With DFT-PBE, we obtain for AgFeNiAl in F-43m a volume of the unit cell (Z = 4) of 221.4 Å³.
With DFT-PBEsol, we obtain for Sr2BaSb2 in P-3m1 (remark: doubtful: two programs disagree under PBEsol) a volume of the unit cell (5 atoms) of 202.5 Å³ and a volume per atom of 40.50 Å³.